We ran r2SCAN meta-GGA on cubic Mn21Nb2C6 (space group Fm-3m) and found that its Vzz at the Nb nucleus is 1.57 ×10²¹ V/m², its quadrupole asymmetry parameter for niobium is 0.88, its magnitude of the Nb quadrupole coupling constant is 12.1 MHz, its frequency of the uppermost Nb NQR line is 1.89 MHz, its Vzz at the C nucleus is 0.53 ×10²¹ V/m² and its quadrupole asymmetry parameter for carbon is 0.14.
When rhombohedral Ag3K2FrAs2 (space group R-3m) is calculated with r2SCAN+rVV10, the Vzz at the Fr nucleus is -8.11 ×10²¹ V/m², the quadrupole asymmetry parameter for francium is 0.00, the Vzz at the K nucleus is 0.83 ×10²¹ V/m², the quadrupole asymmetry parameter for potassium is 0.00, the magnitude of the K quadrupole coupling constant is 1.22 MHz and the frequency of the uppermost K NQR line is 0.608 MHz.